{"formula": "BaH2", "sg": "Pnma", "case": "electrons", "xc": "r²SCAN with spin–orbit coupling", "S (600 K, doping 1e+18 cm⁻³) [μV K⁻¹]": -652, "S (600 K, doping 1e+19 cm⁻³) [μV K⁻¹]": -454, "S (600 K, doping 1e+20 cm⁻³) [μV K⁻¹]": -260, "S (600 K, doping 1e+21 cm⁻³) [μV K⁻¹]": -98}
{"formula": "YBO3", "sg": "Cmcm", "case": "holes", "xc": "r²SCAN with spin–orbit coupling", "S (600 K, doping 1e+18 cm⁻³) [μV K⁻¹]": 776, "S (600 K, doping 1e+19 cm⁻³) [μV K⁻¹]": 577, "S (600 K, doping 1e+20 cm⁻³) [μV K⁻¹]": 379, "S (600 K, doping 1e+21 cm⁻³) [μV K⁻¹]": 181}
{"formula": "lisiguangite (BiCuPtS3)", "case": "holes", "xc": "r²SCAN with spin–orbit coupling", "remark": "The undoped crystal's own electrons and holes change the coefficient by 10 μV/K or more up to 10¹⁹ per cm³ at 600 K and up to 10²⁰ at 900 K, and the second set's often at heavier doping and lower temperature too. Those values, of which some even have their sign reversed, hang on the gap, and on giving electrons and holes the same relaxation time. r2SCAN usually makes a gap too narrow", "S (600 K, doping 1e+19 cm⁻³) [μV K⁻¹]": 446, "S (600 K, doping 1e+20 cm⁻³) [μV K⁻¹]": 308, "S (600 K, doping 1e+21 cm⁻³) [μV K⁻¹]": 134}
{"formula": "Cs3IO5", "sg": "Cmcm", "case": "electrons", "xc": "r²SCAN with spin–orbit coupling", "S (600 K, doping 1e+18 cm⁻³) [μV K⁻¹]": -526, "S (600 K, doping 1e+19 cm⁻³) [μV K⁻¹]": -330, "S (600 K, doping 1e+20 cm⁻³) [μV K⁻¹]": -151, "S (600 K, doping 1e+21 cm⁻³) [μV K⁻¹]": -53}
{"formula": "antiferrodistortive SrTiO3", "case": "holes", "xc": "HSE06 with spin–orbit coupling", "S (600 K, doping 1e+18 cm⁻³) [μV K⁻¹]": 802, "S (600 K, doping 1e+19 cm⁻³) [μV K⁻¹]": 604, "S (600 K, doping 1e+20 cm⁻³) [μV K⁻¹]": 406, "S (600 K, doping 1e+21 cm⁻³) [μV K⁻¹]": 214}
{"formula": "SrGe4O9", "sg": "P321", "case": "electrons", "xc": "r²SCAN with spin–orbit coupling", "S (600 K, doping 1e+18 cm⁻³) [μV K⁻¹]": -460, "S (600 K, doping 1e+19 cm⁻³) [μV K⁻¹]": -266, "S (600 K, doping 1e+20 cm⁻³) [μV K⁻¹]": -102}
{"formula": "Cs2CeCl6", "sg": "P-3m1", "case": "holes", "xc": "HSE06 with spin–orbit coupling", "S (600 K, doping 1e+18 cm⁻³) [μV K⁻¹]": 812, "S (600 K, doping 1e+19 cm⁻³) [μV K⁻¹]": 613, "S (600 K, doping 1e+20 cm⁻³) [μV K⁻¹]": 415, "S (600 K, doping 1e+21 cm⁻³) [μV K⁻¹]": 221}
{"formula": "BeS", "sg": "P6_3mc", "case": "electrons", "xc": "r²SCAN with spin–orbit coupling", "S (600 K, doping 1e+18 cm⁻³) [μV K⁻¹]": -581, "S (600 K, doping 1e+19 cm⁻³) [μV K⁻¹]": -383, "S (600 K, doping 1e+20 cm⁻³) [μV K⁻¹]": -191, "S (600 K, doping 1e+21 cm⁻³) [μV K⁻¹]": -50}
{"formula": "NaC3H2O3N3·H2O", "sg": "P-1", "case": "electrons", "xc": "HSE06 with spin–orbit coupling", "remark": "The electrons are so heavy that they may hop rather than move in bands, which the calculation assumes", "S (600 K, doping 1e+18 cm⁻³) [μV K⁻¹]": -735, "S (600 K, doping 1e+19 cm⁻³) [μV K⁻¹]": -537, "S (600 K, doping 1e+20 cm⁻³) [μV K⁻¹]": -338, "S (600 K, doping 1e+21 cm⁻³) [μV K⁻¹]": -139}
{"formula": "ZnIn2SeS3", "sg": "P1", "case": "holes", "xc": "r²SCAN with spin–orbit coupling", "S (600 K, doping 1e+18 cm⁻³) [μV K⁻¹]": 636, "S (600 K, doping 1e+19 cm⁻³) [μV K⁻¹]": 439, "S (600 K, doping 1e+20 cm⁻³) [μV K⁻¹]": 256, "S (600 K, doping 1e+21 cm⁻³) [μV K⁻¹]": 125}
{"formula": "Y3AlC3", "sg": "Pmma", "case": "holes", "xc": "r²SCAN with spin–orbit coupling", "remark": "The undoped crystal's own electrons and holes change the coefficient by 10 μV/K or more up to 10²¹ per cm³ at 300 K, up to 10²¹ at 600 K and up to 10²¹ at 900 K, and the second set's often at heavier doping and lower temperature too. Those values, of which some even have their sign reversed, hang on the overlap, and on giving electrons and holes the same relaxation time. r2SCAN can close a real gap. HSE06 gives these bands no gap", "S (600 K, doping 1e+20 cm⁻³) [μV K⁻¹]": 0, "S (600 K, doping 1e+21 cm⁻³) [μV K⁻¹]": -4}
{"formula": "K4Be3O5", "sg": "C2/c", "case": "holes", "xc": "HSE06 with spin–orbit coupling", "remark": "The holes are so heavy that they may hop rather than move in bands, which the calculation assumes", "S (600 K, doping 1e+18 cm⁻³) [μV K⁻¹]": 842, "S (600 K, doping 1e+19 cm⁻³) [μV K⁻¹]": 644, "S (600 K, doping 1e+20 cm⁻³) [μV K⁻¹]": 446, "S (600 K, doping 1e+21 cm⁻³) [μV K⁻¹]": 250}
{"formula": "ZrSnTe", "sg": "P4/nmm", "case": "electrons", "xc": "r²SCAN with spin–orbit coupling", "remark": "The undoped crystal's own electrons and holes change the coefficient by 10 μV/K or more up to 10²¹ per cm³ at 300 K, up to 10²¹ at 600 K and up to 10²¹ at 900 K, and the second set's often at heavier doping and lower temperature too. Those values, of which some even have their sign reversed, hang on the overlap, and on giving electrons and holes the same relaxation time. r2SCAN can close a real gap. HSE06 gives these bands no gap", "S (600 K, doping 1e+18 cm⁻³) [μV K⁻¹]": 17, "S (600 K, doping 1e+19 cm⁻³) [μV K⁻¹]": 16}
{"formula": "Al2BiAs", "sg": "I-42d", "case": "electrons", "xc": "r²SCAN with spin–orbit coupling", "remark": "The undoped crystal's own electrons and holes change the coefficient by 10 μV/K or more up to 10¹⁸ per cm³ at 900 K, and the second set's often at heavier doping and lower temperature too. Those values hang on the gap, and on giving electrons and holes the same relaxation time. r2SCAN usually makes a gap too narrow. HSE06 gives these bands a gap of 1.08 eV", "S (600 K, doping 1e+18 cm⁻³) [μV K⁻¹]": -538, "S (600 K, doping 1e+19 cm⁻³) [μV K⁻¹]": -347, "S (600 K, doping 1e+20 cm⁻³) [μV K⁻¹]": -178, "S (600 K, doping 1e+21 cm⁻³) [μV K⁻¹]": -79}
{"formula": "Sc4O4Se3", "sg": "Amm2", "case": "holes", "xc": "HSE06 with spin–orbit coupling", "S (600 K, doping 1e+18 cm⁻³) [μV K⁻¹]": 624, "S (600 K, doping 1e+19 cm⁻³) [μV K⁻¹]": 426, "S (600 K, doping 1e+20 cm⁻³) [μV K⁻¹]": 230}
{"formula": "CuGa(SO4)2", "sg": "C2/m", "case": "electrons", "xc": "HSE06 with spin–orbit coupling", "S (600 K, doping 1e+18 cm⁻³) [μV K⁻¹]": -507, "S (600 K, doping 1e+19 cm⁻³) [μV K⁻¹]": -311, "S (600 K, doping 1e+20 cm⁻³) [μV K⁻¹]": -134}